First-principles data

We ran r2SCAN+rVV10 on Y₃TaO₇ (110) (C222₁) grown on AgCu₂PS₄ (010) (Pmn2₁) and found that its work of separation is 1.00 J/m², its shortest film–substrate distance is 1.99 Å and its dipole potential step across the interface is -1.10 eV.
We ran DFT (r2SCAN) on B₂Cr₂Fe (P4/mbm) and found that its g(E_F) is 0.51 per eV per atom.
We ran DFT (r2SCAN) on Bi₄O₄Se₃ (Amm2) and found that its heat of formation is -0.90 eV atom⁻¹.
We ran DFT (r2SCAN) on CaIn₂O₆Sn (R3̄) and found that its G_Hill is 57.47 GPa, its VRH Young's modulus is 145.2 GPa, its elastic constant C11 is 265.4 GPa, its elastic constant C12 is 101.5 GPa and its elastic constant C13 is 44.04 GPa.